Simulation summary

silver manganese sulfide (Ag2Mn3S6) (C2/m) | DFT-r2SCAN | Bader volume averaged over Ag sites: 18.7 Å³ | Bader volume averaged over Mn sites: 9.9 Å³ | Bader volume averaged over S sites: 23.2 Å³
ordered InAs0.75P0.25 (Pmm2), (010) surface plane | r²SCAN+rVV10 | surface energy per unit area: 0.7 J m-2
SnMg2SiP4 (I-4), (102) surface plane | DFT-r2SCAN | surface energy per unit area: 0.9 J m-2
Sr2CaCu9 intermetallic (R-3m) | DFT-r2SCAN | E_form: 0.0 eV per atom
MoRhPt3 intermetallic (Cm) | DFT-r2SCAN | Mo 4d electron count per atom (filled states): 5.1 | occupied Mo 4d band centre relative to E_F: -3.57 eV | Rh 4d electron count per atom (filled states): 8.2 | occupied Rh 4d band centre relative to E_F: -3.07 eV | Pt 5d electron count per atom (filled states): 8.9 | occupied Pt 5d band centre relative to E_F: -4.01 eV
MoZnTeO6 (P21212), N dopant on an O site (N_O), Wyckoff position 4c at (0.24, 0.18, 0.21) | r²SCAN+rVV10 with HSE06 band edges (remark: further charges may be stable) | 0–0 transition energy for electron capture starting from charge state 0: 2.80 eV | Franck-Condon shift d_FC for capture of an electron by a center of charge 0: 0.82 eV | average phonon energy for electron capture in charge state 0: 59 meV | lower-bound estimate of the Huang–Rhys parameter S for electron trapping in charge state 0: 13.9 | classical electron capture barrier for charge state 0: 1.18 eV | luminescence band maximum for radiative capture of an electron by the defect with charge 0: 1.97 eV
titanium vanadium oxide (Ti2VO6) (Pnnm) | r²SCAN+U | largest sphere-integrated spin magnetic moment: 0.75 μ_B | mean spin-splitting energy over the uppermost 1 eV of the occupied bands: 0.016 eV | avg. spin splitting (CBM to CBM + 1 eV): 0.014 eV | relative energy of the lowest-lying non-altermagnetic spin structure (lowest altermagnet taken as zero): 1.1 meV per magnetic atom
CuAu-type In0.5Ga0.5As, temperature: 300 | Boltzmann equation in r²SCAN+rVV10 | direction-averaged lattice thermal conductivity κ_L at 300 K from dispersion-corrected r2SCAN: 20.5 W/m-K | lattice thermal conductivity along the least conductive direction at 300 K (BTE, r2SCAN): 18.69 W/m-K | κ_L,max/κ_L,min at 300 K (r2SCAN, BTE): 1.15 | average phonon broadening relative to mode frequency at 300 K from the BTE with the r2SCAN functional: 0.83 % | fractional contribution of intermode tunnelling to κ_ph at T = 300 K from the phonon Boltzmann equation in r2SCAN: 0.25 % [expt.: In0.5Ga0.5As (alloy, F-43m): thermal conductivity 0.05 W/(cm K), or 5 W/(m K) (polycrystal, lattice part, minimum of the alloy series)]
Ba6Te5Se (C2/m), calculated at 300 K | r²SCAN+rVV10 | a-axis κ_ph within one 100 nm crystallite: 3.5 W/m-K | single-grain lattice thermal conductivity κ_l (b axis, 100 nm grain): 3.0 W/m-K | lattice thermal conductivity along the c axis within a single 100 nm grain: 3.5 W/m-K
m-hafnium(IV) oxide, vacancy-C pair (Vac_O–C_O) | DFT-HSE06 (remark: C_O–v_O(+8) may not be converged; shallow levels aren't counted) | highest stable q: 8 e
strontium nickel phosphide (SrNi5P2) (Immm) | DFT-r2SCAN | modulus of rigidity: 62 GPa | E: 160 GPa
lithium scandium iodide (LiSc2I6) (P-1) | r²SCAN+rVV10 | largest sphere-integrated spin magnetic moment: 0.34 μ_B